| formula | space group | case | theory | result |
|---|---|---|---|---|
| AlRu5Zr2Si2 | P4/mbm | - | r2SCAN | electrons per atom (filled shells, Zr 4d) 2.8; band centre from the Fermi level (filled shells, Zr 4d) -2.57 eV; electrons per atom (filled shells, Ru 4d) 7.5; band centre from the Fermi level (filled shells, Ru 4d) -2.58 eV; electrons per atom (filled shells, Al 3p) 2.1; band centre from the Fermi level (filled shells, Al 3p) -3.03 eV |
| Al4La5Br4 | I4/mcm | - | r2SCAN+rVV10 | wavelength (dip in reflectance) 650 nm; reflectance (dip in reflectance) 43 % |
| Ti2Pt2GaBi | I-42d | - | r2SCAN | elastic constant (C11) 194 GPa; elastic constant (C12) 115 GPa; elastic constant (C13) 111 GPa; elastic constant (C33) 192 GPa; elastic constant (C44) 63.0 GPa; elastic constant (C66) 62.4 GPa |
| CaMgZn10 | Pmmm | - | r2SCAN | interband ε2 (0.5 eV) 124; interband ε2 (0.75 eV) 56; interband ε2 (1 eV) 37; interband ε2 (1.25 eV) 29; interband ε2 (1.5 eV) 28; interband ε2 (2 eV) 23 |
| Bi3InBa | Pmn21 | - | r2SCAN+rVV10 | permittivity at 633 nm (ε1) -0.13; permittivity at 633 nm (ε2) 17 |
| ordered LiMg0.5Hg0.5I3 | R3 | - | r2SCAN+rVV10 | distance to the next valence band 0.02 eV |
| Hf2CoLaN4 | Cmcm | - | HSE06 | computed band gap 0.00 eV |
| cubic TiPbO3 | Pm-3m | holes | HSE06+SOC | highest power factor over relaxation time (300 K) 9.7 ×10¹⁰ W/(m K² s); highest power factor over relaxation time (600 K) 26 ×10¹⁰ W/(m K² s); highest power factor over relaxation time (900 K) 46 ×10¹⁰ W/(m K² s) |